WC run on tetragonal Al6Cu in I4/mmm, -2.25% biaxial strain in the (001) plane finished: electronic DOS in a window of about ±0.2 eV centered on the Fermi energy = 0.359 states/eV per atom
r²SCAN+SOC run on tetragonal Ni4TiHf2Sb4 in I-42m, conduction electrons (remark: The undoped crystal's own electrons and holes change the coefficient by 10 μV/K or more up to 10¹⁸ per cm³ at 600 K and up to 10¹⁹ at 900 K, and the second set's often at heavier doping and lower temperature too. Those values hang on the gap, and on giving electrons and holes the same relaxation time. HSE06 gives these bands a gap of 0.73 eV) finished: S at carrier concentration 1e+18 cm⁻³ and T = 600 K = -516 μV K⁻¹, S at carrier concentration 1e+19 cm⁻³ and T = 600 K = -492 μV K⁻¹, S at carrier concentration 1e+20 cm⁻³ and T = 600 K = -300 μV K⁻¹, S at carrier concentration 1e+21 cm⁻³ and T = 600 K = -131 μV K⁻¹
r2SCAN run on wolframite-type gallium tantalate in P2/c, neutral gallium vacancy (VGa), Ga-rich finished: formation enthalpy = 9.7 eV
r2SCAN run on orthorhombic GaPd8Ge2 in Immm finished: formation enthalpy = -0.5 eV atom⁻¹
HSE06 run on (100)-oriented orthorhombic HgCdSSe surface in Pmn2_1, 8.5 Å film finished: ⟨d_NN⟩ = 2.522 Å, separation of the film's two opposite outermost atomic planes = 6.928 Å, closest atom–atom distance = 2.469 Å
r2SCAN run on NpFe in Fd-3m finished: interband part of Im ε(ω) at a photon energy of 0.5 eV = 69, interband part of Im ε(ω) at a photon energy of 0.75 eV = 61, interband part of Im ε(ω) at a photon energy of 1 eV = 44, interband part of Im ε(ω) at a photon energy of 1.25 eV = 51, interband part of Im ε(ω) at a photon energy of 1.5 eV = 53, interband part of Im ε(ω) at a photon energy of 2 eV = 55
PBEsol run on VFeCoSi in F-43m finished: mass density = 7.384 g/cm3, ⟨d_NN⟩ = 2.419 Å, cell parameter a = 5.586 Å, mean distance d_avg of the 8 nearest atoms from the Si site = 2.419 Å
r²SCAN+rVV10 run on tetragonal V2LuLaO8 in I-4m2 finished: mean atomic volume = 14 Å³/atom
r2SCAN run on Fr2KCdF6 in I4/m, neutral F vacancy (site 2 of 2), 30-atom cell, from the pure elements (remark: doubtful: a label or description may not fit the structure that was computed) finished: formation enthalpy = 0.7 eV
r2SCAN run on Ca2Ir5InB2 in P4/mbm finished: ω_p = 4.33 eV, RMS Fermi velocity = 6.89 ×10⁵ m/s, ρ·λ = 18.9 ×10⁻¹⁶ Ω m², minimum plasma frequency = 4.05 eV, maximum plasma frequency = 4.85 eV, resistivity × MFP along the best axis = 15.4 ×10⁻¹⁶ Ω m²
r²SCAN+DMFT at 600 K with J = 0.88 eV and a fixed double counting run on tetragonal Co4Mn3Si in I4/mmm, j: 0.88, double counting: fixed, bands: r2scan, kelvin: 600 finished: sensitivity of the electrical resistivity to a factor-of-ten decrease in the assumed scattering rate = 9 %, paramagnetic PF (DMFT, 600 K) = 1.1 μW/(cm K²), electronic contribution to the thermal conductivity of the paramagnetic phase at 600 K (DMFT) = 8.9 W/(m K)
r2SCAN run on tetragonal Ni2Sr2GeSi in P4mm finished: mean atomic volume = 24 Å³/atom
r²SCAN+rVV10 run on hexagonal SnLa3N in P6_3/mmc finished: bare conduction-electron plasma energy E_p = 2.40 eV, smallest eigenvalue of the unscreened plasma frequency tensor = 2.33 eV, position of the lowest plasmon resonance = 12.14 eV, absorptance averaged over the solar spectrum in the opaque limit = 55 %, visible light transmittance of a 10 nm film = 39 %, width of the energy range where the principal components of Re ε differ in sign = 0.00 eV
HSE06 run on orthorhombic Hf2LiO4F in Cmcm finished: calculated smallest direct band-gap energy E_g,dir = 6.99 eV, mass density = 6.76 g/cm3, formation energy with respect to competing phases = 124 meV/atom
HSE06+SOC run on triclinic RhSO4F in P-1, conduction electrons finished: maximum S²σ/τ at 300 K = 23 ×10¹⁰ W/(m K² s), maximum S²σ/τ at 600 K = 43 ×10¹⁰ W/(m K² s), maximum S²σ/τ at 900 K = 54 ×10¹⁰ W/(m K² s)
r2SCAN run on tetragonal Ir3MgSr2Sb4 in P-4m2 finished: Mg quadrupolar coupling constant C_Q (absolute value) = 0.969 MHz, highest-frequency Mg NQR line = 0.291 MHz
PBEsol run on tetragonal W2GeSi3 in P4mm finished: formation enthalpy = -0.3 eV atom⁻¹
HSE06 run on Mn2SSe2, 2D slab, two layers, parallel, Se over S finished: electronic DOS in a window of about ±0.2 eV centered on the Fermi energy = 0.198 states/eV per atom, spin polarization ratio near the Fermi energy = 100 %, largest atomic spin magnetic moment = 4.218 μB
r2SCAN run on hexagonal Sn6Mn6Ti in P6/mmm finished: DOS(E_F) (with SOC) = 0.85 per eV per atom
HSE06+D3(BJ) run on monoclinic gallium(II) sulfide in C2/m finished: minimum optical phonon frequency ω_min at the Γ point (imaginary modes negative) = 67.95 cm⁻¹
r²SCAN+rVV10 run on orthorhombic Co2Si(100) on top of monoclinic HfSe3(10-1), lattice match 3 finished: shortest distance across the interface = 2.25 Å, interfacial dipole shift = -1.24 eV
r²SCAN+U+rVV10 run on triclinic VNaBr4 in P-1 finished: volume magnetization μ_0M = 0.14 T
r²SCAN+U+rVV10 run on monoclinic CrGe2F6 in C2/c finished: mean atomic volume = 14 Å³/atom
r2SCAN run on orthorhombic Al5Ni2La in Immm finished: 5d-projected local density of states at the Fermi level per eV per lanthanum atom = 0.42, 4f-projected local density of states at the Fermi level per eV per lanthanum atom = 0.085, 3d-projected local density of states at the Fermi level per eV per nickel atom = 0.29, 3p-projected local density of states at the Fermi level per eV per aluminum atom = 0.21
r2SCAN run on cubic NiCo3Si8 in Pm-3m, neutral nickel vacancy (VNi), Ni-rich finished: E_f (unrelaxed) = 2.63 eV, variation of the total magnetic moment = 0.0 μB
r²SCAN+rVV10 run on CaCu5-type ThIr5(11-21) on top of orthorhombic Cs2P3(001) (remark: this method failed a lab check: work of separation) finished: work of separation = 1.09 J/m2
r²SCAN with HSE06 band edges run on monoclinic zirconium fluoride in P2_1/c, interstitial copper (Cu_{i}) (remark: further charges may be stable) finished: zero-phonon line (ZPL) for hole capture at q = +1 = 4.22 eV, reorganization energy for hole capture by the q = +1 defect = 1.62 eV, ⟨ħω⟩ (h⁺ capture, initial q = +1) = 49 meV, lower limit of the Huang-Rhys parameter for hole capture at q = +1 = 33.3, classical barrier for nonradiative hole capture in charge state +1 = 1.05 eV, PL band maximum ħω_max for radiative capture of a VBM hole in charge state +1 = 2.60 eV
r2SCAN run on In7Sn4Bi in C2/m finished: electric field gradient (EFG) V_zz at bismuth nuclei = -20.1 ×10²¹ V/m², asymmetry parameter η of the Bi EFG tensor = 0.30, Bi quadrupolar coupling constant C_Q (absolute value) = 205 MHz, highest-frequency Bi NQR line = 34.0 MHz
r2SCAN run on hexagonal In3RuSc3Si2 in P-62m, Ru-99 Moessbauer spectrometry finished: isomeric shift of ruthenium referred to Ru metal = -0.43 mm/s, Ru quadrupole coupling constant = 0.35 mm/s, electric field gradient (EFG) V_zz at ruthenium nuclei = 4.56 ×10²¹ V/m², asymmetry parameter η of the Ru EFG tensor = 0.00
r2SCAN run on GaBr2I in C2/m (remark: doubtful: it includes the strain energy of another functional's geometry) finished: formation enthalpy = -0.4 eV atom⁻¹
PBEsol run on Mg4Rh2PtAu in R-3m finished: calculated band-gap energy = 0.0 eV
PBEsol run on tetragonal Al4Ga4Fe4Sc in I4/mmm finished: electrical resistivity at 300 K = 23 uOhm cm